Simulation summary

formula & symmetry & theory & r2SCAN+U vibrational entropy S$_{vib}$ at 298 K [J/(mol K)] & min ω$_{ph}$(q) over cell-doubling q (r2SCAN+U, < 0 if imaginary) [cm⁻¹] & ratio of upper to lower edge of the lowest phonon band gap (r2SCAN+U, 1 if no gap) & highest Γ-point phonon frequency without LO-TO splitting (r2SCAN+U) [cm⁻¹] & r2SCAN+U most negative phonon frequency (0 if no imaginary modes) [cm⁻¹] & lowest optical phonon frequency at Γ from r2SCAN+U (negative if imaginary) [cm⁻¹] & measured \\
\hline
GaCrF$_6$ & R$\bar{3}$ & harmonic phonons (r2SCAN+U, with PBE+U's Born charges) & 160.8 & 92 & 1.05 & 657 & 0 & 149 & - \\
chromic fluoride (CrF$_3$) & R$\bar{3}$c & harmonic phonons (r2SCAN+U, with PBE+U's Born charges) & 76.8 & 103 & 1.02 & 643 & 0 & 160 & standard entropy 22.44 cal/(mol K) (298 K) \\